{"compound": "Zr2Y", "space_group": "R-3m", "method": "DFT (PBEsol)", "unit cell volume (hexagonal axes) [Å³]": 222.8, "number of formula units Z": 3}
{"compound": "vacancy-ordered double perovskite cesium hafnium bromide", "space_group": "Fm-3m", "method": "DFT (r2SCAN)", "unit cell volume (Z = 4) [Å³]": 1322, "volume per atom [Å³]": 36.71}
{"compound": "ordered BeAg2Si0.5Ge0.5Te4", "space_group": "Amm2", "method": "DFT (PBEsol)", "unit cell volume (32 atoms) [Å³]": 887.1, "volume per atom [Å³]": 27.72}
{"compound": "BaPbTa15O32", "space_group": "R3", "method": "vdW-DF3-opt2", "cell volume (hexagonal axes) [Å³]": 1874, "number of formula units Z": 3}
{"compound": "V2ZrScAs2", "space_group": "I4mm", "method": "DFT (r2SCAN)", "unit cell volume [Å³]": 198.4, "number of formula units Z": 2}
{"compound": "AgAu6Sc7O14", "space_group": "R-3", "method": "DFT (r2SCAN)", "volume of the conventional unit cell (hexagonal axes) [Å³]": 1158, "number of formula units Z": 3}
{"compound": "AlGa3In2As6", "space_group": "P3m1", "method": "DFT (r2SCAN)", "volume of the unit cell [Å³]": 295.8, "number of formula units Z": 1, "volume per atom [Å³]": 24.65}
{"compound": "cubic perovskite SrNbO3", "space_group": "Pm-3m", "method": "DFT (PBEsol)", "volume of the conventional unit cell (5 atoms) [Å³]": 64.60}